| formula | space group | system | theory | remark | result |
|---|---|---|---|---|---|
| YMgInS4 | Imma | Al on Mg's site | HSE06 | further charges may be stable | (+/0) CTL above the VBM 1.70 eV; donor ionization energy (+/0) 0.02 eV |
| wurtzite-stannite Cu₂ZnGeS₄ | - | substitutional F on the S site (F(S)), Wyckoff position 2a (0, 0.34, 0.87) | HSE06 | - | (+/−) CTL above the VBM 0.91 eV; (+/−) CTL below the CBM 0.86 eV |
| ordered Hf₀.₅Zr₀.₅O₂ | Pc | Al–Ga complex (Al(Zr)–Ga(Hf)), alloy with ordered site occupancy | PBE0 | the host may rearrange around Al_Zr–Ga_Hf(0) | (0/2−) CTL above the VBM 1.77 eV |
| ZnAl₂Te₄ | I4̄ | Al vacancy (V(Al)), at (0, 0, 0.5) on the 2b Wyckoff position | r²SCAN+rVV10 with HSE06 band edges | further charges may be stable | (2−/3−) CTL above the VBM 1.62 eV; (2−/3−) CTL below the CBM 0.82 eV |